Calculations on V5Re6Si (#65) with DFT (PBEsol) yield a mean density of states in a window of roughly ±0.4 eV centred on EF of 0.498 states/eV per atom.
Calculations on MnP-type PdGe (101) (#62) with DFT (PBEsol) yield a surface energy of 1.30 J/m2.
Calculations on SrIrGaAl3 (#51) with r2SCAN meta-GGA yield a L* (CIELAB colour) of 79, an a* (CIELAB colour) of -3, a CIELAB b* of -2 and a chroma C* of 3.
Calculations on Zr2Mn3Ru (#63) with r2SCAN meta-GGA yield a volume per atom of 16.3 Å³ per atom.